Simulation summary

ordered Mg<sub>0.25</sub>Hg<sub>0.5</sub>Zn<sub>0.25</sub>S (I-4) by r2SCAN+rVV10 → cell volume V (16 atoms) 368.8 Å³, volume per atom 23.05 Å³
V6IrAu (Pm-3) by DFT (LDA) → cell volume V 106.1 Å³, number of formula units Z 1, volume per atom 13.26 Å³
MoWO5 (Pmma) by PET-OMat-S (machine-learned potential) → cell volume V 175.8 Å³, number of formula units Z 2
B1 LaSb by DFT-r2SCAN → cell volume V (Z = 4) 282.4 Å³